Q: What does r²SCAN give for the (001) surface of DyScS3 (Pnma)?
A: The surface energy is 0.87 J/m².

Q: What does r²SCAN give for the (301) facet of tetragonal La2Cu2Sn (No. 127)?
A: The surface energy is 0.93 J/m².

Task: estimate the r²SCAN result for the (112) facet of tetragonal Ag2CdGeS4 (No. 82).
Answer: surface energy 0.51 J/m²

Q: What does r²SCAN give for the (170) facet of orthorhombic Sr3Pd2As3 (No. 63)?
A: The surface energy is 0.74 J/m².

Task: estimate the r²SCAN result for the (100) facet of cubic LiPdH3 (No. 221).
Answer: surface energy 0.70 J/m²

Q: What does r²SCAN give for the (10-1) facet of cryolite-type Na3AlH6 (top layer H, then H, H and Na3Al)?
A: The surface energy is 0.48 J/m².

Task: estimate the r²SCAN result for the (110) facet of tetragonal Zr5Te4 (No. 87) (top layer Te, then Zr).
Answer: surface energy 0.49 J/m²

Q: What does r²SCAN give for the (010) surface of LiMgInMo3O12 (P-1) (ending in O over 2 O and Mo)?
A: The surface energy is 0.76 J/m².

Task: estimate the r2SCAN+rVV10 result for the (310) facet of orthorhombic Rb2CdPb (No. 63) (remark: perhaps lowered by a distortion).
Answer: surface energy 0.39 J/m²

Task: estimate the r²SCAN result for the (221) facet of orthorhombic Fe3Pd5 (No. 65).
Answer: surface energy 1.63 J/m²

Task: estimate the r2SCAN+rVV10 result for the (111) facet of monoclinic Ga2Al2GeSb2Te (No. 5) (remark: may be polar).
Answer: surface energy 0.79 J/m²

Task: estimate the r2SCAN+rVV10 result for the (021) facet of triclinic C6H4AgN5 (No. 2) (top layer 2 H (out of AgCNH2), then C2N (out of C3N2H), half a layer of N, half a layer of C, half a layer of N, CNH (out of C3N2H), AgCN (out of AgCNH2) and H).
Answer: surface energy 0.21 J/m²

Task: estimate the DFT-LDA result for the (110) surface of Ba2Zn (I4/mmm) (11.5 Å film) (remark: doubtful: it includes the strain energy of another functional's geometry).
Answer: surface energy 0.66 J/m²

Task: estimate the GGA-PBEsol result for the (100) facet of tetragonal Y3Pd2 (No. 127) (film thickness 7.7 Å).
Answer: surface energy 1.31 J/m²

Q: What does r²SCAN give for the (100) surface of NiPdSn4 (P4/mmm) (no spin)?
A: The surface energy is 0.68 J/m².

Task: estimate the r²SCAN result for the (100) facet of orthorhombic HoWB4 (No. 55) (top layer B (out of HoWB), then B, HoW (out of HoWB) and B).
Answer: surface energy 2.90 J/m²

Q: What does r²SCAN give for the (001) facet of triclinic TiNbSbO6 (No. 2) (remark: may be polar)?
A: The surface energy is 1.45 J/m².

Q: What does r²SCAN give for the (100) facet of tetragonal Ti6Ga2N (No. 123)?
A: The surface energy is 1.81 J/m².

Q: What does r²SCAN give for the (101) facet of tetragonal BaMnPF (No. 129) (top layer P, then MnF)?
A: The surface energy is 0.80 J/m².

Q: What does r²SCAN give for the (001) surface of BaAgScTe3 (Cmcm)?
A: The surface energy is 0.43 J/m².

Q: What does r²SCAN give for the (0001) facet of hexagonal Nb5N6 (No. 193) (top layer half a layer of Nb, then 3 N)?
A: The surface energy is 2.26 J/m².

Q: What does r²SCAN give for the (001) facet of orthorhombic TaRhCu (No. 62)?
A: The surface energy is 2.44 J/m².

Task: estimate the r²SCAN result for the (11-1) surface of La5Al3Ti3O18 (C2/m).
Answer: surface energy 1.39 J/m²

Task: estimate the r²SCAN result for the (301) facet of orthorhombic CuMgInTe3 (No. 20).
Answer: surface energy 0.41 J/m²

Q: What does r²SCAN give for the (101) facet of orthorhombic Fe2CuGe2 (No. 51)?
A: The surface energy is 1.52 J/m².

Q: What does r²SCAN give for the (11-1) facet of monoclinic Ga3BN4 (No. 8)?
A: The surface energy is 1.39 J/m².

Task: estimate the r²SCAN result for the (041) facet of orthorhombic Pr2Pt4Al3 (No. 64).
Answer: surface energy 1.33 J/m²

Task: estimate the r²SCAN result for the (331) surface of Y4PtAl (F-43m).
Answer: surface energy 1.22 J/m²

Q: What does r²SCAN give for the (110) facet of D03 Fe3Co?
A: The surface energy is 2.60 J/m².

Q: What does r²SCAN give for the (010) facet of orthorhombic Rb4Mg3H10 (No. 64) (top layer RbH, then Mg)?
A: The surface energy is 0.23 J/m².

Q: What does r²SCAN give for the (201) facet of tetragonal Ca4Tm2Pb2CO (No. 123)?
A: The surface energy is 1.17 J/m².

Task: estimate the r²SCAN result for the (120) facet of tetragonal ordered Hg0.2Cd0.8Te (No. 82).
Answer: surface energy 0.25 J/m²